Simulation summary

rev-vdW-DF2 gives NbBiCl in P3m1 a unit cell volume of 70.19 Å³ and a number of atoms in the cell of 3. PBEsol gives Fe3Ir8 in C2/m a cell volume V of 292.5 Å³ and a number of formula units Z of 2. PBEsol gives Mn3Mo in Immm a unit-cell volume (8 atoms) of 95.44 Å³. PBEsol predicts that CdZn3Se2Te2 in #160 has a cell volume (hexagonal axes) of 636.3 Å³ and a number of formula units Z of 3.